Computed values

ordered Al0.5In0.5O in I4mm by r2SCAN+D4 → lowest Γ-point phonon frequency excluding acoustic modes (imaginary reported as negative) 208.0 1/cm, one-third of the trace of the high-frequency dielectric tensor 4.453, n∞ (orientational average) 2.110, Δn (ne − no) 0.112
delafossite CuFeO2 in R-3m, (01-12) surface, ending in O over CuFe by r2SCAN+U → outward displacement of the outermost O atoms relative to the slab centre -0.09 angstrom